First-principles data

CaSnVO$_5$ (space group C2/c) / r2SCAN+U shifted to the HSE06 gap / 589 nm refractive index for polarization 31° off the c-axis: 1.92 / refractive index n at 53° from [100] (λ = 589 nm): 1.96 / refractive index n along [010] at λ = 589 nm: 2.03
BaSr$_3$Co$_4$O$_{12}$ (space group P1) / r2SCAN+U / 44 component of the elastic stiffness tensor in Voigt notation: 43.2 GPa / 55 component of the elastic stiffness tensor in Voigt notation: 33.0 GPa / 66 component of the elastic stiffness tensor in Voigt notation: 19.7 GPa / 14 component of the elastic stiffness tensor in Voigt notation: -1.2 GPa / 15 component of the elastic stiffness tensor in Voigt notation: -11.5 GPa / 16 component of the elastic stiffness tensor in Voigt notation: 1.1 GPa
Pt2PdSe6 (space group P-31m), sheet, 2 layers / r2SCAN+D3(BJ) / cleavage energy: 0.52 J/m²
Na$_2$Ni(SO$_4$)$_2$·4H$_2$O (space group P2$_1$/c) / r2SCAN+U / shear modulus G: 22.9 GPa / modulus of elasticity in tension: 57.6 GPa / Poisson's ratio ν: 0.26 / ρ: 2.53 g cm⁻³ / bulk modulus: 39.8 GPa / A$_U$: 0.30 [observed: density = 2.43 g/cm³ (nickelblödite)]
C7H14ClNS2Sn (space group P-1) / r2SCAN+rVV10 shifted to the HSE06 gap / refractive index n at 50° from [100] (λ = 589 nm): 1.71 / 589 nm refractive index for polarization 36° off the c-axis: 1.88 / 589 nm refractive index along an indicatrix axis inclined at 52° to b: 1.91
C2/m Sb2AsS2(20-1) on F-43m InP(100) / r2SCAN+rVV10 with HSE06 band edges / valence band offset (film relative to the substrate): 0.305 eV / conduction band offset (film relative to the substrate): -0.471 eV
Nb$_4$Co$_5$As$_5$ (space group I-4) / r²SCAN / conduction-band density-of-states effective mass: 4.4 m_e / N$_c$ at 300 K: 2.3e+20 cm^-3 / spacing of the two lowest CBs: 0.00 eV / m$_h$*: 5.2 m_e / DOS effective mass m*$_{DOS}$ (holes): 9.3 m_e / valence-band effective DOS at 300 K: 7.2e+20 cm^-3
TiZn$_3$Ga$_3$ (space group R-3m) / r²SCAN / compression modulus: 92 GPa
Co5Al2GeB2 (space group P4/mbm) / r²SCAN / EFG tensor eigenvalue V$_{zz}$ for Al: 1.42 ×10²¹ V/m² / Al quadrupolar asymmetry parameter η$_Q$: 0.51 / magnitude of C$_Q$(Al): 5.03 MHz / highest nuclear quadrupole resonance frequency of aluminum: 1.44 MHz / EFG tensor eigenvalue V$_{zz}$ for Ge: 5.64 ×10²¹ V/m² / Ge quadrupolar asymmetry parameter η$_Q$: 0.00
PbAt$_2$, two-dimensional (2D) nanosheet, 2L, parallel, top-layer At over bottom-layer Pb / PBEsol+SOC / calculated band gap E$_g$: 0.80 eV
La$_3$Au$_4$Si$_2$ (space group C2/m) / r²SCAN / CIELAB lightness: 75 / colour parameter a*: 2 / CIELAB b*: 8 / C*$_{ab}$: 9
Hf3C2N (space group Immm) / r²SCAN / cell volume per atom: 12.2 Å3/atom
TlHgSbS3 (space group P21/m), 121Sb Mössbauer spectrum / r2SCAN+rVV10 / isomeric shift of Sb referred to InSb: -6.22 mm/s / Sb quadrupole interaction eQV_zz: 9.56 mm/s / EFG tensor eigenvalue V$_{zz}$ for Sb: -21.8 ×10²¹ V/m² / Sb quadrupolar asymmetry parameter η$_Q$: 0.02
Ca2ICl3 (space group C2/m) / r2SCAN+rVV10 / energy above the ground-state hull: 38 meV atom⁻¹ / crystal binding energy relative to isolated atoms: 4.17 eV/atom / ρ: 2.79 g cm⁻³ / spin-orbit-corrected formation energy per atom: -2.525 eV/atom
KNaGa$_2$BiSb$_7$ (space group Pmn2$_1$) / r²SCAN / ρ: 5.35 g cm⁻³ / formation energy ΔE$_{cp}$ relative to the most competing phases: 20 meV atom⁻¹ / crystal binding energy relative to isolated atoms: 2.57 eV/atom
Zr$_2$C (space group R-3m) / r²SCAN / 4d-projected electron count per Zr site in the occupied bands: 2.9 / occupied Zr 4d band centre relative to E$_F$: -2.23 eV / 2p-projected electron count per C site in the occupied bands: 3.3 / occupied C 2p band centre relative to E$_F$: -3.36 eV
SrMg$_2$Zn$_2$Si$_2$ (space group R-3m) / r²SCAN / 400–700 nm absorption cross section per volume of a sphere in water in the small-particle limit: 11 μm²/μm³ / 700–1350 nm absorption cross section per volume of a sphere in water in the small-particle limit: 7.8 μm²/μm³
La3Zr7Ir4 (space group C2/m) / r²SCAN / resistivity–mean free path product along the worst axis: 29.3 ×10⁻¹⁶ Ω m²
Dy$_5$Zr$_3$Ir$_2$Al$_2$ (space group F-43m) / r²SCAN / ΔE$_f$: -0.50 eV/atom
TaSn$_2$PtS$_8$ (space group P2/m), under biaxial strain of -0.5% in the (001) plane / r2SCAN+rVV10 / strain energy per atom: 0.560 meV atom⁻¹ / average of the two in-plane principal stresses (tension taken as positive): -0.858 GPa
Pd$_4$Pt (space group R-3m) / r²SCAN / compression modulus: 200 GPa
SrCaSn2O6 (space group Pmc21) / r²SCAN / piezoelectric stress coefficient e$_{33}$ maximized over crystal orientation: 0.18 C/m2 / maximum longitudinal piezoelectric strain constant: 0.9 pC/N / largest shear piezoelectric modulus d: 2.2 pC/N / magnitude of d$_h$: 0.1 pC/N / maximum longitudinal piezoelectric voltage coefficient: 6.2 mV m/N / square of the maximum thickness-mode electromechanical coupling factor: 0.1 %
Bi$_2$Pt$_2$O$_7$ (111) (space group Fd-3m), terminated by 3 O, with O beneath, from the bulk band edges / r²SCAN / surface electron affinity (EA): 4.86 eV
GaSi$_3$C$_3$N (10-1) (space group Pm), C-terminated, with Si beneath, from the bulk band edges / HSE06 / surface ionisation energy: 6.81 eV